According to PBEsol, Cs2NaInBr3Cl3 [Fmm2] (remark: doubtful: the cell and its end members may not have kept one structure) has an enthalpy of mixing ΔH_mix from the Fm-3m end members Cs2NaInCl6 and Cs2NaInBr6 of 4.172 meV per atom.